## tetragonal Pd7Al2Sn in No. 139
r2SCAN meta-GGA results
E above hull: 92 meV/atom
cohesive energy Ec: 4.52 eV per atom
N(EF): 0.26 per eV per atom
bare electronic specific heat coefficient γ: 6.2 mJ/(mol K²)
calculated density: 9.50 g/cc
energy of formation including the spin-orbit interaction: -0.599 eV per atom

## tetragonal Ir2CoZn in No. 99
PBEsol+DMFT results
electronic heat capacity coefficient: 16.796 mJ/(mol K²)

## orthorhombic CrB
r2SCAN meta-GGA results
phonon entropy at 50 K: 0.2 J/(mol K)
phonon entropy at 100 K: 3.0 J/(mol K)
phonon entropy at 200 K: 13.6 J/(mol K)
phonon entropy at 298 K: 25.0 J/(mol K)
phonon entropy at 600 K: 52.6 J/(mol K)
phonon entropy at 1000 K: 76.4 J/(mol K)
expt.: standard entropy 24.1 J/(mol K) (298 K)

## tetragonal Rb4Cu3Br10 in No. 139
r2SCAN+U+rVV10 results
E above hull: 18 meV/atom
N(EF): 0.31 per eV per atom
bare electronic specific heat coefficient γ: 12.2 mJ/(mol K²)
calculated density: 4.58 g/cc

## tetragonal VAgZn2 in No. 123
r2SCAN meta-GGA results
cohesive energy Ec: 2.68 eV per atom
N(EF): 0.32 per eV per atom
bare electronic specific heat coefficient γ: 3.00 mJ/(mol K²)
calculated density: 8.12 g/cc

## trigonal VZr3Se5Te3 in No. 156, on the lattice of VPt3Se5Te3
PBEsol+DMFT results
electronic heat capacity coefficient: 74.41 mJ/(mol K²)

## Hf6RuZn5 in Cmmm
r2SCAN meta-GGA results
E above hull: 27 meV/atom
cohesive energy Ec: 4.64 eV per atom
N(EF): 0.19 per eV per atom
bare electronic specific heat coefficient γ: 5.5 mJ/(mol K²)
calculated density: 11.84 g/cc
energy of formation including the spin-orbit interaction: -0.325 eV per atom

## tetragonal Hf7Mo in No. 139
PBEsol+DMFT results
electronic heat capacity coefficient: 29.312 mJ/(mol K²)

## amorphous Fe61B21P18
r2SCAN meta-GGA results
remark: a learned potential made the glass
phonon entropy at 300 K: 2.85 k_B per atom
vibrational zero-point energy: 52.7 meV/atom

## tetragonal BaZrN2 in No. 129
PET-OMAD-S (machine-learned potential) results
lowest ω_opt(Γ) (< 0 if imaginary): 69.13 cm-1
average linear thermal expansion coefficient at 300 K: 12.65 ppm/°C
average Grüneisen parameter at 300 K: 2.025
isobaric heat capacity at 300 K: 84.48 J/(mol K)
S(298.15 K): 107.32 J/(mol K)

## trigonal NbCrMo2C2N2 in No. 164, -1.5% uniaxial strain along [11-20]
PBEsol+DMFT results
electronic heat capacity coefficient: 7.656 mJ/(mol K²)

## orthorhombic La3PtSi2 in No. 62
r2SCAN meta-GGA results
E above hull: 21 meV/atom
cohesive energy Ec: 5.42 eV per atom
N(EF): 0.46 per eV per atom
bare electronic specific heat coefficient γ: 6.54 mJ/(mol K²)
calculated density: 6.88 g/cc
energy of formation including the spin-orbit interaction: -0.947 eV per atom

## tetragonal CoNi2Ga in No. 123
PBEsol+DMFT results
electronic heat capacity coefficient: 45.00 mJ/(mol K²)

## La2AlSb4 in P-4m2
r2SCAN+rVV10, quasi-harmonic to first order, at constant pressure, with the electrons' part, if any results
r2SCAN isobaric heat capacity at 300 K: 171.5 J/(mol K)

## orthorhombic PdVSe5 in No. 63
r2SCAN+rVV10 results
E above hull: 69 meV/atom
cohesive energy Ec: 3.71 eV per atom
N(EF): 0.24 per eV per atom
bare electronic specific heat coefficient γ: 3.92 mJ/(mol K²)
calculated density: 6.18 g/cc

## monoclinic NbW6Mo3 in No. 11
r2SCAN meta-GGA results
E above hull: 19 meV/atom
cohesive energy Ec: 7.14 eV per atom
N(EF): 0.40 per eV per atom
bare electronic specific heat coefficient γ: 9.4 mJ/(mol K²)
calculated density: 15.4 g/cc
energy of formation including the spin-orbit interaction: -0.017 eV per atom